Computed values

Within GGA-PBEsol, post-aragonite CaCO3 (remark: doubtful) is found to have a directionally averaged hole effective mass (harmonic mean) of 1.353 m0.
Within r2SCAN+D3(BJ), Mg2ZnI6 (space group #12) (remark: doubtful) is found to have a directionally averaged hole effective mass (harmonic mean) of 0.765 m0.
Within WC, RbGaBr6 (space group #1) (remark: doubtful) is found to have a directionally averaged hole effective mass (harmonic mean) of 3.228 m0.
LuSc3N4 (space group #215) was studied in r2SCAN-L, where its directionally averaged hole effective mass (harmonic mean) equals 1.739 m0.
Within rVV10, Ge4H8N2S2 (space group #15) is found to have a directionally averaged hole effective mass (harmonic mean) of 2.494 m0, a GH of 6.65 GPa, a modulus of elasticity (Hill average) of 17.05 GPa and a Hill-averaged Poisson ratio of 0.281.
LiTlCl2 (space group #63) was studied in GGA-PBEsol, where its directionally averaged hole effective mass (harmonic mean) equals 1.024 m0.
Within BLYP, Ca4BiTe2Cl (space group #139) (remark: doubtful) is found to have a directionally averaged hole effective mass (harmonic mean) of 0.521 m0.
Within r2SCAN+D3(BJ), ordered BiPTe2I0.5Br1.5 (space group #8) is found to have a directionally averaged hole effective mass (harmonic mean) of 1.054 m0, an ω_max(Γ) of the simulation cell of 300.3 cm⁻¹ and a BiPTe2I2–BiPTe2Br2 mixing energy (Pm endmembers as reference) of 2.579 meV atom⁻¹.
Within r2SCAN+rVV10, Sr2Ca2Bi2Se (space group #139) is found to have a directionally averaged hole effective mass (harmonic mean) of 0.241 m0 and a median optical transition energy of 3.122 eV.
Within GGA-PBEsol, LuSiNO2 (space group Imma) is found to have a directionally averaged hole effective mass (harmonic mean) of 0.573 m0 and a median optical transition energy of 8.696 eV.
Na2MgH4 (space group #139) was studied in r²SCAN (remark: doubtful), where its directionally averaged hole effective mass (harmonic mean) equals 1.037 m0.
Within GAM, ordered CaMg2Te1.5S1.5 (space group #12) is found to have a directionally averaged hole effective mass (harmonic mean) of 0.454 m0 and a CaMg2S3–CaMg2Te3 mixing energy (P-3m1 endmembers as reference) of 81.14 meV atom⁻¹.
ordered CaHg0.5Zn0.5Te2 (space group #160) was studied in r²SCAN, where its directionally averaged hole effective mass (harmonic mean) equals 0.249 m0.
SrMgZn3O5 (space group #8) was studied in r²SCAN (remark: doubtful), where its directionally averaged hole effective mass (harmonic mean) equals 0.943 m0.
Within GGA-PBEsol, CdZn5Se4Te2 (space group #157) (+1.6% biaxial strain parallel to (0001)) is found to have a directionally averaged hole effective mass (harmonic mean) of 0.199 m0, a strain energy per atom of 4.072 meV atom⁻¹ and an average in-plane stress (σxx + σyy)/2 (tensile > 0) of 1.724 GPa.
Within WC, ordered IrAsSe0.75S0.25 (space group #146) is found to have a directionally averaged hole effective mass (harmonic mean) of 0.449 m0.
C2H8N6NiS2 (space group #14) (4 GPa) was studied in r2SCAN+rVV10 (remark: doubtful), where its directionally averaged hole effective mass (harmonic mean) equals 3.991 m0.
Within rev-vdW-DF2, YOI (space group #166) (+1.2% biaxial strain parallel to (0001)) is found to have a directionally averaged hole effective mass (harmonic mean) of 0.750 m0, a strain energy per atom of 2.711 meV atom⁻¹ and an average in-plane stress (σxx + σyy)/2 (tensile > 0) of 1.583 GPa.
Within r²SCAN, LuInB2O6 (space group R-3) is found to have a directionally averaged hole effective mass (harmonic mean) of 1.516 m0.
MgSn2O3 (space group #12) (-3% biaxial strain parallel to (001)) was studied in DFT-LDA, where its directionally averaged hole effective mass (harmonic mean) equals 0.916 m0.
ScSbV2O8 (space group #3) was studied in r²SCAN (remark: doubtful), where its directionally averaged hole effective mass (harmonic mean) equals 1.797 m0.
CsAcF4 (space group #123) was studied in TASK (remark: doubtful), where its directionally averaged hole effective mass (harmonic mean) equals 3.460 m0.